According to DFT-r2SCAN, ScTiZnAl (I-4m2, no. 119) has a V_zz(Sc) of 1.47 ×10²¹ V/m², an EFG asymmetry parameter η at the Sc site of 0.00, a size of the Sc NMR quadrupolar coupling C_Q of 7.82 MHz, a highest pure quadrupole resonance frequency of scandium of 1.68 MHz, a V_zz(Ti) of 1.82 ×10²¹ V/m² and an EFG asymmetry parameter η at the Ti site of 0.00.

At the DFT-r2SCAN level, La2CuSbS5 (Cmc2_1, no. 36) shows a V_zz(Cu) of 3.18 ×10²¹ V/m², an EFG asymmetry parameter η at the Cu site of 0.36, a size of the Cu NMR quadrupolar coupling C_Q of 16.9 MHz, a highest pure quadrupole resonance frequency of copper of 8.64 MHz, a V_zz(Sb) of 4.85 ×10²¹ V/m² and an EFG asymmetry parameter η at the Sb site of 0.57.

At the DFT-r2SCAN level, YPd2Ga2 (I4/mmm, no. 139) shows a V_zz(Y) of 7.45 ×10²¹ V/m², an EFG asymmetry parameter η at the Y site of 0.00, a V_zz(Pd) of -2.73 ×10²¹ V/m², an EFG asymmetry parameter η at the Pd site of 0.00, a size of the Pd NMR quadrupolar coupling C_Q of 43.5 MHz and a highest pure quadrupole resonance frequency of palladium of 13.0 MHz.

At the r2SCAN+U level, MgNiSnO(PO4)2 (Pnma, no. 62) shows a V_zz(Mg) of -0.77 ×10²¹ V/m², an EFG asymmetry parameter η at the Mg site of 0.98, a size of the Mg NMR quadrupolar coupling C_Q of 3.68 MHz, a highest pure quadrupole resonance frequency of magnesium of 0.977 MHz, a V_zz(Ni) of -4.22 ×10²¹ V/m² and an EFG asymmetry parameter η at the Ni site of 0.22.